## PdGeF6 (0001) surface (space group R-3), terminated by half a plane of Pd, with 3 F beneath
r2SCAN results
energy of occupied surface states above the valence band maximum: 0.88 eV
depth of empty surface states below the conduction band minimum: 0.20 eV
direction-averaged surface stress (tensile positive): -0.5 N/m

## HfZrNiP (space group P21/m)
r2SCAN results
imaginary part of the interband dielectric function at 0.5 eV: 63
imaginary part of the interband dielectric function at 0.75 eV: 48
imaginary part of the interband dielectric function at 1 eV: 27
imaginary part of the interband dielectric function at 1.25 eV: 20
imaginary part of the interband dielectric function at 1.5 eV: 17
imaginary part of the interband dielectric function at 2 eV: 14

## Pt5AlGe (space group P4/mmm)
r2SCAN results
mean net atomic charge of Pt from Bader analysis: -0.59 e
mean net atomic charge of Al from Bader analysis: 2.21 e
mean net atomic charge of Ge from Bader analysis: 0.76 e

## Ba2LaBiO6 (space group R-3)
PBEsol results
density: 7.119 g/cm^3
nearest-neighbor distance averaged over all atoms: 2.255 angstrom
unit-cell parameter a: 6.234 angstrom
unit-cell parameter c: 14.94 angstrom
Ba-site bond length averaged over the 6 nearest neighbours: 2.847 angstrom

## Ta4CoP (space group I422)
PET-OMat-S (machine-learned potential) results
elastic stiffness c44: 115.3 GPa
Poisson's ratio (Hill): 0.285
polycrystalline longitudinal sound velocity: 4.983 km/s
transverse wave speed cT in a polycrystalline solid: 2.732 km/s
elastic Debye temperature θD: 363.1 K

## NaNbS6 (space group Cc)
r2SCAN results
remark: signs depend on the cell's orientation
SHG coefficient d11: 11.0 pm/V
SHG coefficient d32: -5.42 pm/V
SHG coefficient d33: -3.91 pm/V
SHG coefficient d13: 3.59 pm/V
SHG coefficient d12: -3.00 pm/V
SHG coefficient d31: -0.53 pm/V

## Cs2TlVSe4 (space group I-42m), lead substituting for thallium (Pb_Tl), 1 of 4 replaced
AM05+U results
total magnetization of the cell: 1.001 Bohr magnetons
maximum spin magnetic moment on a single atom: 1.048 Bohr magnetons

## Co3IrSi2P2 (space group P21)
r2SCAN results
formation energy per atom: -0.55 eV atom⁻¹

## Ta4NbFe (space group C2/m)
rMS-RPBEl results
calculated VBM–CBM gap: 0.00 eV

## Ag2ZnI4 (space group I-42m)
r2SCAN+rVV10 results
calculated VBM–CBM gap: 2.48 eV

## AgCuPtO4 (space group Imma)
r2SCAN results
magnon bandwidth: 190 meV

## ZnMoTeO6 (space group P21212)
r2SCAN results
fixed-lattice dE_CBM/dT at 300 K: -0.42 meV/K
ZPR_c at fixed lattice constants: -251 meV
conduction band edge shift at 300 K (fixed lattice): -323 meV